[DFT-r2SCAN] Nb2TaC3 [P-3m1]: lowest zone-center optical phonon frequency (negative if imaginary) = 114.0 cm-1
[Stillinger-Weber (force field)] ordered Cd₀.₅Zn₀.₅Se [Pmc2₁, no. 26], in the unit cell of CdZnS₂: lowest zone-center optical phonon frequency (negative if imaginary) = 83.12 cm-1
[DFT-r2SCAN] osbornite (titanium nitride), -2.4% [110] uniaxial strain: lowest zone-center optical phonon frequency (negative if imaginary) = 511.5 cm-1
[PET-OMat-S (machine-learned potential)] VMnB [Fmmm, no. 69]: lowest zone-center optical phonon frequency (negative if imaginary) = -187.1 cm-1
[DFT-r2SCAN] WIrGe₂ [Fm3̄m, no. 225]: lowest zone-center optical phonon frequency (negative if imaginary) = 113.0 cm-1, dimensionless electron–phonon coupling λ_el-ph = 0.862, electronic mean free path ℓ at 300 K = 3.854 nm
[DFT-PBEsol] antifluorite potassium sulphide: lowest zone-center optical phonon frequency (negative if imaginary) = 126.7 cm-1, mean phonon thermal conductivity κ_ph at a temperature of 300 K = 3.738 W/m·K, directionally averaged lattice thermal conductivity at 300 K without isotope scattering = 3.764 W/m·K
[DFT-PBEsol] Nowotny–Juza lithium zinc phosphide: lowest zone-center optical phonon frequency (negative if imaginary) = 236.0 cm-1, mean phonon thermal conductivity κ_ph at a temperature of 300 K = 10.11 W/m·K, directionally averaged lattice thermal conductivity at 300 K without isotope scattering = 10.33 W/m·K
[GFN1-xTB (tight binding)] Ge5Si3 [P3m1], +1% biaxial strain in the (0001) plane: lowest zone-center optical phonon frequency (negative if imaginary) = 47.85 cm-1
[MACE-MPA-0 (machine-learned potential)] BeSnP₂ [I4̄2d, no. 122]: lowest zone-center optical phonon frequency (negative if imaginary) = 106.7 cm-1
[PET-OMAD-S (machine-learned potential)] SrAg₂Si₂ [I4/mmm, no. 139]: lowest zone-center optical phonon frequency (negative if imaginary) = 87.58 cm-1
[DFT-PBEsol] GeSSe, 2D sheet, both in-plane lattice constants changed by -2% (remark: doubtful: the k-mesh, or the interpolation on it, may be too coarse): lowest zone-center optical phonon frequency (negative if imaginary) = 117.0 cm-1
[DFT-PBEsol] O3-NaScO2 [R-3m], at 2 GPa (remark: doubtful): lowest zone-center optical phonon frequency (negative if imaginary) = 185.6 cm-1, mean phonon thermal conductivity κ_ph at a temperature of 300 K = 13.37 W/m·K, κ_L (⊥ c, 300 K) = 16.37 W/m·K, c-axis lattice thermal conductivity at 300 K = 7.360 W/m·K, directionally averaged lattice thermal conductivity at 300 K without isotope scattering = 13.37 W/m·K
[PET-OMat-S (machine-learned potential)] CuPt [P6̄m2, no. 187]: lowest zone-center optical phonon frequency (negative if imaginary) = 94.00 cm-1
[DFT-PBEsol] alpha-Ti [P63/mmc], +1.6% biaxial strain in the (0001) plane, other dimensions held: lowest zone-center optical phonon frequency (negative if imaginary) = 131.8 cm-1
[DFT-PBEsol] TiNbC₂ [P3̄m1, no. 164]: lowest zone-center optical phonon frequency (negative if imaginary) = 100.6 cm-1, phonon-limited basal-plane resistivity at 300 K = 42.31 μΩ cm, phonon-limited resistivity along the c axis at 300 K = 50.35 μΩ cm, dimensionless electron–phonon coupling λ_el-ph = 0.882, electronic mean free path ℓ at 300 K = 3.093 nm
[SevenNet-l3i5 (machine-learned potential)] WMoC [I4̄m2, no. 119]: lowest zone-center optical phonon frequency (negative if imaginary) = 92.51 cm-1
[PET-MAD-S 1.6 (machine-learned potential)] calcium cyanamide [R3̄m, no. 166], +1.5% biaxial strain parallel to (0001): lowest zone-center optical phonon frequency (negative if imaginary) = 233.9 cm-1
[DFT (LDA)] zinc-blende gallium arsenide, -2.4% [110] uniaxial strain: lowest zone-center optical phonon frequency (negative if imaginary) = 273.0 cm-1
[DFT-PBEsol] YPt₂Sn [Fm3̄m, no. 225]: lowest zone-center optical phonon frequency (negative if imaginary) = 42.24 cm-1
[DFT-PBEsol] wurtzite ZnS [P63mc], +1.6% biaxial strain in the (0001) plane: lowest zone-center optical phonon frequency (negative if imaginary) = 69.44 cm-1, mean phonon thermal conductivity κ_ph at a temperature of 300 K = 36.36 W/m·K, κ_L (⊥ c, 300 K) = 36.66 W/m·K, c-axis lattice thermal conductivity at 300 K = 35.76 W/m·K, directionally averaged lattice thermal conductivity at 300 K without isotope scattering = 40.39 W/m·K [lab value: unstrained ZnS (sphalerite, F-43m): thermal conductivity 26.6 W/(m K) (single crystal, 273 K); unstrained ZnS (wurtzite, P63mc): thermal conductivity 27 W/(m K) (in the basal plane); unstrained ZnS (zincblende, F-43m): thermal conductivity 0.264 W/(cm K), or 26.4 W/(m K) (273 K)]
[MEAM (force field)] MnCo₂ [P3̄m1, no. 164], pressure: 2.5 GPa: lowest zone-center optical phonon frequency (negative if imaginary) = 110.3 cm-1
[PBE+D3(BJ)] Sb2Te3 [R-3m], -1% biaxial strain in the (0001) plane: lowest zone-center optical phonon frequency (negative if imaginary) = 51.86 cm-1
[DFT-PBEsol] MgZn2S3 [I-4m2]: lowest zone-center optical phonon frequency (negative if imaginary) = 82.66 cm-1, mean phonon thermal conductivity κ_ph at a temperature of 300 K = 15.80 W/m·K, κ_L (⊥ c, 300 K) = 17.44 W/m·K, directionally averaged lattice thermal conductivity at 300 K without isotope scattering = 16.40 W/m·K
[PET-OMat-S (machine-learned potential)] TiTaVC₂ [R3m, no. 160]: lowest zone-center optical phonon frequency (negative if imaginary) = 130.8 cm-1